Q: What does r2SCAN give for Mg2PbO4 in P4122?
A: The volume of the conventional unit cell is 342.7 Å³ and the number of formula units Z is 4.

Task: estimate the r²SCAN+D3(BJ)-ATM+SOC result for LuPd2Ag in P4/mmm.
Answer: volume of the conventional unit cell 68.17 Å³ and number of formula units Z 1

Q: What does PBEsol give for ordered Sc0.875Al0.125N in P4/mmm?
A: The unit cell volume (16 atoms) is 173.6 Å³.

Task: estimate the PBE result for β1-trinickel silicide.
Answer: unit cell volume (4 atoms) 43.07 Å³ and volume per atom 10.77 Å³

Task: estimate the r2SCAN result for TiZr2HfO in P4/mmm.
Answer: volume of the conventional unit cell 86.85 Å³, number of formula units Z 1 and volume per atom 17.37 Å³

Task: estimate the r²SCAN+rVV10 result for Zn2Mn2RbAs3 in P-4m2.
Answer: cell volume V (8 atoms) 176.5 Å³

Q: What does r2SCAN give for NiCoGeSi3 in R3m?
A: The unit cell volume (hexagonal axes, Z = 3) is 236.8 Å³ and the volume per atom is 13.16 Å³.

Q: What does PBEsol give for Ga2CdPtBa in I-4m2?
A: The unit cell volume is 222.9 Å³ and the number of formula units Z is 2.

Q: What does LDA give for HgBaAsF in P4/nmm?
A: The unit-cell volume (Z = 2) is 174.2 Å³.

Q: What does r2SCAN give for Al2CaP2 in R-3m?
A: The unit-cell volume (hexagonal axes, Z = 3) is 320.4 Å³.

Task: estimate the vdW-DF3-opt2 result for Pt2Mo-type Ni2V.
Answer: unit cell volume (6 atoms) 66.81 Å³ and volume per atom 11.14 Å³

Task: estimate the rVV10 result for 1T-silicon ditelluride in P-3m1.
Answer: unit-cell volume (Z = 1) 85.97 Å³

Task: estimate the PET-OMat-S (machine-learned potential) result for Zr3TaPt4Pd8 in I4/mmm.
Answer: conventional cell volume (Z = 2) 518.7 Å³ and volume per atom 16.21 Å³

Task: estimate the PBEsol result for NbTi2Zr3N6 in C2/m.
Answer: volume of the conventional unit cell 259.9 Å³ and number of atoms in the cell 24

Task: estimate the HSE06 result for AgScS2 in P3m1.
Answer: unit cell volume (4 atoms) 84.05 Å³ and volume per atom 21.01 Å³

Q: What does PET-MAD-S 1.6 (machine-learned potential) give for GaAlN2 in R3m?
A: The conventional cell volume (hexagonal axes) is 130.9 Å³, the number of atoms in the cell is 12 and the volume per atom is 10.91 Å³.

Q: What does MACE-MPA-0 (machine-learned potential) give for AgLiS2 in Pnnm?
A: The unit cell volume is 152.6 Å³, the number of atoms in the cell is 8 and the volume per atom is 19.07 Å³.

Q: What does r2SCAN give for IrW in P4/mmm?
A: The cell volume V (Z = 1) is 29.77 Å³ and the volume per atom is 14.88 Å³.

Q: What does r2SCAN give for Eu6N3I2Cl in P-3m1?
A: The unit-cell volume is 282.2 Å³ and the number of atoms in the cell is 12.

Q: What does HSE12+SOC give for AuMgSrGe2 in I-4m2?
A: The unit cell volume (Z = 2) is 216.1 Å³ and the volume per atom is 21.61 Å³.

Q: What does MACE-MPA-0 (machine-learned potential) give for Cu2SrBaGe6 in Amm2?
A: The unit cell volume (20 atoms) is 428.6 Å³.

Task: estimate the MACE-MPA-0 (machine-learned potential) result for A15 PtV3.
Answer: unit cell volume (Z = 2) 111.1 Å³

Task: estimate the PBEsol result for Na5Li3S4 in Pm.
Answer: unit cell volume 224.4 Å³ and number of atoms in the cell 12

Q: What does PBE give for alpha-PbO2-type tin(IV) oxide?
A: The conventional cell volume is 148.5 Å³ and the number of formula units Z is 4.

Q: What does r²SCAN+U give for NbTi2O5 in P1?
A: The volume of the unit cell is 525.1 Å³ and the number of formula units Z is 6.

Task: estimate the PBEsol result for InB2AlN4 in P3m1.
Answer: volume of the unit cell 73.87 Å³ and number of atoms in the cell 8

Q: What does PET-OMat-S (machine-learned potential) give for Hf2CuRh in P4/mmm?
A: The conventional cell volume is 68.91 Å³ and the number of formula units Z is 1.

Task: estimate the r²SCAN+rVV10 result for Pb2GeTeSe2 in P3m1.
Answer: unit cell volume 170.4 Å³ and number of formula units Z 1

Q: What does PBEsol give for Hf2P3 in Cmcm?
A: The unit-cell volume (Z = 4) is 341.0 Å³.

Q: What does r2SCAN give for Au2RhHf in P4/mmm?
A: The volume of the conventional unit cell (Z = 1) is 67.82 Å³.

Task: estimate the PBEsol result for ErCsS2 in R-3m.
Answer: volume of the unit cell (hexagonal axes, 12 atoms) 332.5 Å³

Task: estimate the r²SCAN+rVV10 result for SnEu2PbTe4 in P4/mmm.
Answer: conventional cell volume 272.4 Å³ and number of formula units Z 1